Calculated properties

r2SCAN+rVV10 predicts that La2Ge2Te [R-3m, rhombohedral] has a C11 of 92.3 GPa, a C12 of 54.2 GPa, a C13 of 42.0 GPa, a C33 of 109 GPa, a C44 of 43.5 GPa and a C14 of -17.4 GPa.
r2SCAN+U gives NiAsO2 [P1] a C45 of 7.5 GPa, a C46 of 9.5 GPa and a C56 of -0.8 GPa.
r2SCAN+U predicts that SnMn2F8 [C2/m, monoclinic] has a C46 of 0.6 GPa.
r2SCAN gives Ga2ZnCu [P2_1/m, monoclinic] a C44 of 14.6 GPa, a C55 of 3.1 GPa, a C66 of 60.5 GPa, a C15 of -4.4 GPa, a C25 of -5.3 GPa and a C35 of 11.7 GPa.
r2SCAN predicts that Ni2ErB2C [I4/mmm, tetragonal] has a C11 of 306 GPa, a C12 of 161 GPa, a C13 of 142 GPa, a C33 of 301 GPa, a C44 of 64.3 GPa and a C66 of 149 GPa.
r2SCAN gives CoMg2LaCa [P4/mmm, tetragonal] a C11 of 75.1 GPa, a C12 of 6.4 GPa, a C13 of 14.9 GPa, a C33 of 107 GPa, a C44 of 20.6 GPa and a C66 of 12.5 GPa.
r2SCAN+U predicts that manganese metagermanate [C2/c, monoclinic] has a C46 of 9.8 GPa.
r2SCAN+rVV10 predicts that CuPO3F·2H2O [P2_1/c, monoclinic] has a C46 of -8.6 GPa.
r2SCAN predicts that Sr2RhIr2 [Immm] has a C44 of 27.6 GPa, a C55 of 22.8 GPa and a C66 of 47.0 GPa.
r2SCAN+rVV10 predicts that C10H16N2O8 [P-1, triclinic] has a C45 of -0.6 GPa, a C46 of 0.5 GPa and a C56 of 0.7 GPa.
r2SCAN gives Ni12Eu2P7 [P-6, hexagonal] a C11 of 278 GPa, a C12 of 124 GPa, a C13 of 113 GPa, a C33 of 247 GPa and a C44 of 60.8 GPa.
r2SCAN gives Sn3Ir2CoSc3 [P-62m, hexagonal] a C11 of 251 GPa, a C12 of 105 GPa, a C13 of 93.8 GPa, a C33 of 174 GPa and a C44 of 86.9 GPa.
r2SCAN gives MgFe2Rh4Al [P4/mmm] a C11 of 348 GPa, a C12 of 109 GPa, a C13 of 132 GPa, a C33 of 315 GPa, a C44 of 120 GPa and a C66 of 94.5 GPa.
r2SCAN+U predicts that SnMnO4 [Cmmm, orthorhombic] has a C44 of 102 GPa, a C55 of 143 GPa and a C66 of 38.9 GPa.
r2SCAN predicts that Mo3Ta5 [P2/m, monoclinic] has a C46 of 24.0 GPa.
r2SCAN predicts that Co2ScSiB [I4mm, tetragonal] has a C11 of 347 GPa, a C12 of 130 GPa, a C13 of 118 GPa, a C33 of 291 GPa, a C44 of 132 GPa and a C66 of 173 GPa.